Computed values

formula	symmetry	case	theory	remark	result
orthorhombic Ti4ScN5	Immm, orthorhombic	-	r2SCAN with the coupling to phonons	-	Sommerfeld constant from r2SCAN with any spin-orbit coupling correction included 14.64 mJ/(mol K²)
cubic Al12Si	Im-3, cubic	-	r2SCAN with the coupling to phonons	-	Sommerfeld constant from r2SCAN with any spin-orbit coupling correction included 16.89 mJ/(mol K²)
Zr3O2	R-3c	-	r2SCAN with the coupling to phonons	-	Sommerfeld constant from r2SCAN with any spin-orbit coupling correction included 2.16 mJ/(mol K²)
orthorhombic RuFe4Si5	Pmma, orthorhombic	spin-orbit: if heavy	r2SCAN with the coupling to phonons	-	Sommerfeld constant from r2SCAN with any spin-orbit coupling correction included 1.90 mJ/(mol K²)
orthorhombic Al2Ca3GeAs	Imm2, orthorhombic	spin-orbit: if heavy	r2SCAN with the coupling to phonons	-	Sommerfeld constant from r2SCAN with any spin-orbit coupling correction included 18.05 mJ/(mol K²)
orthorhombic NiEr2S	Cmcm, orthorhombic	-	r2SCAN with the coupling to phonons	-	Sommerfeld constant from r2SCAN with any spin-orbit coupling correction included 8.70 mJ/(mol K²)
monoclinic PtNiSi2	P2_1/m, monoclinic	-	Eliashberg theory (on r2SCAN's linear response, with PBEsol's spin-orbit correction)	-	Sommerfeld constant from r2SCAN with any spin-orbit coupling correction included 5.43 mJ/(mol K²); anisotropic Migdal–Eliashberg critical temperature T_c (r²SCAN, SOC-corrected where applicable) 0.6 K; λ 0.43; isotropic Eliashberg T_c 0.6 K; clean-limit London penetration depth 51 nm; coherence length ξ of the defect-free superconductor from r2SCAN, with any correction for spin-orbit interaction 908 nm
PtTe2	P-3m1	-	Eliashberg theory (on r2SCAN's linear response, with PBEsol's spin-orbit correction)	relaxed again to a c axis 7% longer than its try's	Sommerfeld constant from r2SCAN with any spin-orbit coupling correction included 3.69 mJ/(mol K²); anisotropic Migdal–Eliashberg critical temperature T_c (r²SCAN, SOC-corrected where applicable) 0.0 K; λ 0.35; r2SCAN-based isotropic Migdal–Eliashberg critical temperature corrected for spin-orbit interaction where applicable 0.0 K